## Ni1 Pt1 Si2 (space group P2₁/m), isolated Ga solute atom
r2SCAN results
remark: it replaces Si; with a chemical potential of -0.37 eV for the replaced atom
impurity solution energy relative to its pure element: -0.51 eV

## Au1 In1 Sb1 (space group P3m1)
PBEsol results
lowest zone-center optical phonon frequency (negative if imaginary): 97.00 1/cm

## Tl2UO2Cl4 (space group C2/m)
r²SCAN shifted to the HSE06 gap+SOC results
refractive index at 589 nm at 48° to the c axis: 1.96
n (E ∥ b, λ = 589 nm): 2.01
refractive index at 589 nm in a direction 38° from the a axis: 2.03

## (011)-oriented Al2 Y3 Zn9 surface (space group Immm), top layer a half-occupied layer of Zn, then Zn and YZnAl
r2SCAN results
Δz of surface Zn (positive away from the slab center): -0.49 Å

## non-crystalline Zr₈₀N₂₀ (at.%)
r2SCAN results
remark: a learned potential made the glass; not converged
thermopower at room temperature: 2.6 μV/K

## Ge1 Mg6 Sn2 (space group P3̄m1)
r2SCAN results
elastic stiffness C11: 101 GPa
elastic stiffness C12: 23.7 GPa
elastic stiffness C13: 20.8 GPa
elastic stiffness C33: 106 GPa
elastic stiffness C44: 38.9 GPa
elastic stiffness C14: -2.5 GPa

## chalcopyrite LiGaTe2 (space group I-42d)
r²SCAN+rVV10 results
E_f: -0.72 eV atom⁻¹

## Ba2 O6 Sr1 Te1 (space group R3̄), oxygen self-interstitial (Oᵢ)
r²SCAN with HSE06 band edges results
0–0 transition energy for hole capture starting from charge state -2: 3.15 eV
Franck-Condon shift d_FC for capture of a hole by a center of charge -2: 0.92 eV
avg. phonon energy (h⁺ capture at q = -2): 49 meV
lower-bound Huang-Rhys factor for capture of a hole by the defect with charge -2: 18.7
emission peak energy for radiative hole capture in charge state -2: 2.23 eV

## Ca2 Ga3 Ge1 (space group Pmm2)
r2SCAN results
elastic stiffness C11: 152 GPa
elastic stiffness C12: 11.8 GPa
elastic stiffness C13: 44.0 GPa
elastic stiffness C22: 87.0 GPa
elastic stiffness C23: 10.8 GPa
elastic stiffness C33: 161 GPa

## Mn1 Pd8 Pt2 (space group C2/m)
r2SCAN results
minimum Mn–Pd interatomic distance: 2.73 Å
minimum Pd–Pd interatomic distance: 2.73 Å
minimum Pt–Pt interatomic distance: 2.75 Å

## Cu2 Hg1 Pb1 S4 (space group I4̄2m), under 4 GPa pressure
r²SCAN+SOC results
mean atomic volume: 20.9 Å³/atom

## Ir1 La2 Zn1 (space group P2₁/m)
r2SCAN results
interband contribution to ε_2 at 0.5 eV: 84
interband contribution to ε_2 at 0.75 eV: 46
interband contribution to ε_2 at 1 eV: 34
interband contribution to ε_2 at 1.25 eV: 26
interband contribution to ε_2 at 1.5 eV: 18
interband contribution to ε_2 at 2 eV: 13

## Hg1 Mg3 Se4 (space group P4̄3m)
derived from AMSET without the carriers' screening of phonons (r²SCAN's bands fitted to HSE06's, with spin-orbit coupling), and from the phonons' Boltzmann equation (r²SCAN+rVV10) results
p-type zT_max at 600 K with κ_lat extrapolated from 300 K: 0.243

## BiPO₄(0001)/ZnAl₂S₄(111)
r²SCAN+rVV10 results
ideal work of separation: 1.34 J m⁻²
minimum distance across the interface d_min: 1.74 Å
dipole-induced potential shift at the interface: 0.64 eV

## Y2SiBr2 (space group P-3m1)
r²SCAN+rVV10 shifted to the HSE06 gap results
ordinary index n_o at 589 nm (E ⊥ c): 1.64
refractive index n_c at 589 nm: 3.13

## Co8 Rh1 Se8 (space group Fm3̄m)
r2SCAN results
elastic stiffness C11: 158 GPa
elastic stiffness C12: 29.1 GPa
elastic stiffness C44: 44.8 GPa

## Rb2 Te2 (space group P6̄2m)
r²SCAN+rVV10 results
⟨V_Bader⟩(Rb): 31.7 Å³
⟨V_Bader⟩(Te): 55.9 Å³

## Ba4Sr15Mg (space group P4/mmm)
r2SCAN results
minimum Sr–Mg interatomic distance: 3.96 Å
minimum Sr–Sr interatomic distance: 3.96 Å
minimum Ba–Sr interatomic distance: 4.18 Å

## B4 Nb1 Zr1 (space group Immm)
r2SCAN results
interband contribution to ε_2 at 0.5 eV: 51
interband contribution to ε_2 at 0.75 eV: 38
interband contribution to ε_2 at 1 eV: 28
interband contribution to ε_2 at 1.25 eV: 22
interband contribution to ε_2 at 1.5 eV: 18
interband contribution to ε_2 at 2 eV: 14

## Ti4AuIn (space group Cmmm)
r2SCAN results
elastic stiffness C44: 77.6 GPa
elastic stiffness C55: 94.4 GPa
elastic stiffness C66: 77.4 GPa

## Ga1 Ru6 Sn4 Zn1 (space group P6/mmm)
PBEsol results
stiffness matrix element C44: 63.65 GPa
maximum local spin moment: 0.475 Bohr magnetons

## monoclinic Cu2SiS3 (space group Cc)
r2SCAN results
mean atomic volume: 17.4 Å³/atom

## F4 Pb1 Sr1 (space group P4/mmm)
r2SCAN results
minimum Sr–F interatomic distance: 2.52 Å
minimum Pb–F interatomic distance: 2.56 Å

## R-3m CsICl2(0001) on P63/mmc MoSe2(0001)
r²SCAN+rVV10 results
ideal work of separation: 0.17 J m⁻²
minimum distance across the interface d_min: 3.27 Å
dipole-induced potential shift at the interface: 0.13 eV